Computed values

Q: What does r2SCAN give for PtGeTe (space group Pca2_1, #29)?
A: The arithmetic mean of the Voigt and Reuss shear moduli is 71.93 GPa, the Hill-averaged Young's modulus is 179.7 GPa, the ν_VRH is 0.249, the polycrystalline longitudinal sound velocity is 4.530 km/s and the v_t (polycrystal) is 2.619 km/s.